Computed values

I-4 Ni3P(110) on Fd-3m C(111) was studied in r2SCAN+rVV10, where its shortest interatomic distance across the interface equals 1.90 Å. CuAl2(110) [I4/mcm] on a LaSeF(0001) [P63/mmc] substrate was studied in r2SCAN+rVV10, where its shortest interatomic distance across the interface equals 2.46 Å and its interface dipole potential equals -0.0319 eV. Re(0001) [P63/mmc] on a SnO2(101) [P42/mnm] substrate was studied in r2SCAN+rVV10, where its shortest interatomic distance across the interface equals 2.01 Å and its interface dipole potential equals -0.90 eV. Hf2S(0001) [P63/mmc] on a BiTaO4(010) [Pnna] substrate was studied in r2SCAN+rVV10, where its shortest interatomic distance across the interface equals 1.98 Å and its interface dipole potential equals 2.18 eV. Within r2SCAN+rVV10, NbGa3(101) [I4/mmm] on a CdSe(11-20) [P63mc] substrate is found to have a shortest interatomic distance across the interface of 2.46 Å and an interface dipole potential of 0.109 eV. Im-3m W(110) on R-3m AgScO2(01-12), fit 2 was studied in r2SCAN+rVV10, where its shortest interatomic distance across the interface equals 2.11 Å and its interface dipole potential equals 1.42 eV. Within r2SCAN+rVV10, Pm-3m TmIn3(100) on P21/c TaON(11-1) is found to have a shortest interatomic distance across the interface of 2.06 Å and an interface dipole potential of -0.91 eV. Within r2SCAN+rVV10, Pm-3n V3Sn(110) on F-43m AlSb(110) is found to have a shortest interatomic distance across the interface of 2.46 Å and an interface dipole potential of -0.48 eV.